Computed values

| Formula | Space group | System | Theory | Remark | Result | measured |
|---|---|---|---|---|---|---|
| Mg₂CaSb₂ | #164 | biaxial ε_∥ = -1.5%, (0001) plane | GGA-PBEsol | - | harmonic mean of the directional hole effective masses 0.224 m₀; total energy per atom referenced to zero strain 3.988 meV per atom; mean in-plane normal stress in the tension-positive convention -1.542 GPa | - |
| α-CoNaO₂ | - | biaxial ε_∥ = -0.5%, (0001) plane | mBJ | doubtful | harmonic mean of the directional hole effective masses 3.506 m₀ | - |
| ZnS | #216 | at the lattice parameters of ZnSe | GLLB-SC | - | harmonic mean of the directional hole effective masses 0.400 m₀ | unstrained ZnS (zincblende, F-43m): hole mass = 0.59 m_e (300 K) |
| ZnMgSe₂ | #156 | - | r²SCAN | - | harmonic mean of the directional hole effective masses 0.410 m₀; VRH shear modulus G 21.48 GPa; VRH-averaged elastic modulus E 57.15 GPa; elastic stiffness constant C11 86.56 GPa; elastic stiffness constant C12 43.62 GPa | - |
| ilmenite NbLiO₃ | - | - | revPBE | - | harmonic mean of the directional hole effective masses 2.005 m₀ | - |
| AlInP₂ | #115 | - | GLLB-SC | - | harmonic mean of the directional hole effective masses 0.302 m₀ | - |
| cubic perovskite NiKF₃ | #221 | uniaxially strained by -1.2% along [110] | GGA-PBE | doubtful | harmonic mean of the directional hole effective masses 8.862 m₀ | - |
| SnPdTh | #216 | - | r²SCAN | - | harmonic mean of the directional hole effective masses 0.267 m₀ | - |
| cubic BP | - | biaxial ε_∥ = -3%, (111) plane | WC | - | harmonic mean of the directional hole effective masses 0.286 m₀ | - |
| NaCsS | #129 | at p = 1.5 GPa | r²SCAN | - | harmonic mean of the directional hole effective masses 1.270 m₀ | - |
| AlGaN₂ | #156 | biaxial ε_∥ = -1.2%, (0001) plane | r2SCAN+D3(BJ) | - | harmonic mean of the directional hole effective masses 0.611 m₀ | - |
| AlBP2 | P3m1 | - | WC | - | harmonic mean of the directional hole effective masses 0.411 m₀ | - |
| hexagonal ZnTe | #186 | at p = 6 GPa | LDA | - | harmonic mean of the directional hole effective masses 0.241 m₀ | ZnTe (F-43m) at ambient pressure: hole mass = 0.6 m_e (300 K) |
| ZnHgCdTe₃ | #44 | - | GLLB-SC | - | harmonic mean of the directional hole effective masses 0.091 m₀ | - |
| NbTaLiNaO₆ | #146 | - | GGA-PBE | doubtful: the k-points may have missed a band edge, or a crossing of bands | harmonic mean of the directional hole effective masses 2.708 m₀ | - |
| zinc-blende AlP | F-43m | +1.5% biaxial strain in the (001) plane | LDA (VWN) | - | harmonic mean of the directional hole effective masses 0.331 m₀ | - |
| TaYS₄ | #13 | - | LDA | - | harmonic mean of the directional hole effective masses 0.395 m₀ | - |
| SiGeP₂O | #4 | biaxial ε_∥ = +1.5%, (010) plane | r²SCAN | - | harmonic mean of the directional hole effective masses 0.857 m₀; total energy per atom referenced to zero strain 2.914 meV per atom; mean in-plane normal stress in the tension-positive convention 1.743 GPa | - |
| delafossite GaCuO₂ | #166 | - | LDA | doubtful | harmonic mean of the directional hole effective masses 1.636 m₀ | - |
| 2H-SnS2 | P-3m1 | -2% biaxial strain in the (0001) plane | PBE+rVV10L | - | harmonic mean of the directional hole effective masses 0.566 m₀; total energy per atom referenced to zero strain 8.936 meV per atom; mean in-plane normal stress in the tension-positive convention -3.080 GPa | - |
| Ga₂HgSe₄ | #82 | at the lattice parameters of HgGa₂S₄ | r2SCAN+D3(BJ) | - | harmonic mean of the directional hole effective masses 0.251 m₀ | - |
| chalcopyrite CdSiAs₂ | - | - | GGA-PBEsol | - | harmonic mean of the directional hole effective masses 0.103 m₀ | - |
| rock-salt CsF | Fm-3m | at 3 GPa | TASK | - | harmonic mean of the directional hole effective masses 1.671 m₀ | - |
| Zn2STe | R3m | -0.5% uniaxial strain along [0001] | PBE+U | - | harmonic mean of the directional hole effective masses 0.239 m₀; total energy per atom referenced to zero strain 0.199 meV per atom; uniaxial tensile stress (negative in compression) -0.467 GPa | - |